[r²SCAN+rVV10] tin indium tungsten oxide glass (Sn₀.₄₇In₀.₄₄W₀.₀₉O₁.₈₇) (remark: a learned potential made the glass): minimum thermal conductivity κ_min at 300 K from the Cahill model = 0.88 W/(m K), glass-limit thermal conductivity from Cahill's formula for T ≫ Θ_D = 0.97 W/(m K), longitudinal acoustic velocity = 4.74 km/s, shear-wave velocity V_S = 2.48 km/s
[DFT-HSE06] WO₃ (I4̄2d): ΔE_f = -2.10 eV per atom; vs measured: WO3 (monoclinic, P21/c): formation enthalpy -842.7 kJ/mol (298 K)
[DFT-r2SCAN] Pd₄S (P4̄2₁c), temperature: 300 K: frequency at 50% cumulative lattice thermal conductivity = 57 cm⁻¹, frequency at 90% cumulative lattice thermal conductivity = 138 cm⁻¹
[DFT-r2SCAN] LaZrTa₃O₁₁ (C2): mean Bader effective charge Q_B of La = 2.25 e, mean Bader effective charge Q_B of Zr = 2.71 e, mean Bader effective charge Q_B of Ta = 3.05 e, mean Bader effective charge Q_B of O = -1.28 e
[DFT-r2SCAN] ScRuPdIn (F4̄3m): unscreened intraband plasma energy = 3.18 eV, lowest plasmon frequency = 12.90 eV, percentage of solar radiation absorbed by an opaque slab = 45 %, VLT (10 nm film) = 28 %, avg. Im ε_inter for λ from 800 to 2500 nm = 43
[DFT-r2SCAN] Co21Ge2B6 (Fm-3m), neutral Co vacancy, site 4a at 0 0 0, Co-rich: unrelaxed defect formation energy = 1.10 eV, change in total magnetic moment = -0.6 μB
[r²SCAN+rVV10 shifted to the HSE06 gap] C18H10N2O2S2 (Cc): calculated absorption onset relative to the band gap = 0.01 eV, direct absorption onset at α = 10 μm⁻¹ = 2.42 eV, α at 589 nm (direct transitions only) = 0.00 per μm, ideal solar cell efficiency for a 0.5 μm thick absorber with direct absorption only = 13.5 %
[DFT-HSE06] NiCoMnF₆ (P4₂nm): optical permittivity ε_opt = 2.39, n = 1.55, birefringence magnitude = 0.026, sub-bandgap reflectance = 0.046, electronic polarisability = 8.15 Å³ per formula unit